Computed values

Within PET-OMAD-S (machine-learned potential), zinc-blende InSb [F-43m] is found to have a unit cell volume (8 atoms) of 276.8 Å³.
Within GGA-PBEsol, CsGdS2 [R-3m] is found to have a unit cell volume (hexagonal axes) of 342.9 Å³ and a number of formula units Z of 3.
Within r2SCAN+rVV10, UNiBeTe [P21/m] is found to have a unit cell volume of 154.2 Å³ and a number of atoms in the cell of 8.
Sb2TeS2 [Pnma] was studied in r2SCAN+rVV10, where its unit cell volume (20 atoms) equals 541.8 Å³.
Au3Zn2Al [Cmmm] was studied in GGA-PBEsol, where its unit cell volume (12 atoms) equals 185.9 Å³.
Gd2RuGa3 [P63/mmc] was studied in PBE+U, where its unit cell volume equals 232.8 Å³ and its number of formula units Z equals 2.
Within GGA-PBEsol, ScTlTe2 [I4/mcm] is found to have a unit cell volume (16 atoms) of 507.7 Å³.
Within GGA-PBE, NbAl [Cmmm] is found to have a unit cell volume of 67.29 Å³ and a number of atoms in the cell of 4.
Within PET-MAD-S 1.6 (machine-learned potential), MgHfNi4 [F-43m] is found to have a unit cell volume (24 atoms) of 308.9 Å³.
Cu6SbAsSe8 [Amm2] was studied in r2SCAN meta-GGA, where its unit cell volume equals 705.1 Å³ and its number of atoms in the cell equals 32.
TiVMo2O8 [P-1] was studied in CHGNet 0.3.0 (machine-learned potential) (remark: doubtful: it relaxed to a cell whose proportions differ from the given one's by over 8%), where its unit cell volume (Z = 1) equals 136.6 Å³.
FeUO4 [I41/amd] was studied in r2SCAN+U, where its unit cell volume (24 atoms) equals 318.7 Å³.
Ca2V2O7 [C2/m] was studied in r2SCAN meta-GGA, where its unit cell volume equals 323.4 Å³, its number of formula units Z equals 2 and its volume per atom equals 14.70 Å³.
MgPt2In [I4/mmm] was studied in vdW-DF3-opt1, where its unit cell volume (Z = 2) equals 130.8 Å³.
Within MACE-MPA-0 (machine-learned potential), Co2HfGa [P4/mmm] is found to have a unit cell volume of 54.58 Å³, a number of atoms in the cell of 4 and a volume per atom of 13.65 Å³.
dibarium germanate [Pnma] was studied in r2SCAN meta-GGA, where its unit cell volume equals 552.4 Å³ and its number of atoms in the cell equals 28.